First-principles data

Rh5Ga2Si (Pbam)
functional: r²SCAN
volume of the unit cell: 215.2 Å³
number of formula units Z: 2

BaIn2Ge2As2 (#160)
functional: r2SCAN+rVV10
volume of the unit cell (hexagonal axes, Z = 3): 584.9 Å³

yttrium monoaluminate (#167)
functional: GGA-PBE
volume of the unit cell (hexagonal axes): 311.0 Å³
number of atoms in the cell: 30

YRhPdZn (#216)
functional: OFR2
volume of the unit cell: 266.4 Å³
number of formula units Z: 4

fluorite cadmium difluoride
functional: MS2
volume of the unit cell (12 atoms): 156.3 Å³
volume per atom: 13.02 Å³

GeSi5 (P2/c)
functional: PET-MAD-S 1.6 (machine-learned potential)
volume of the unit cell: 246.7 Å³
number of atoms in the cell: 12
volume per atom: 20.56 Å³

CoI6 (P-421c)
functional: r2SCAN+U
volume of the unit cell: 708.3 Å³
number of atoms in the cell: 14
volume per atom: 50.59 Å³

Hg6Se5Te (#156)
functional: GGA-PBE
volume of the unit cell (Z = 1): 380.5 Å³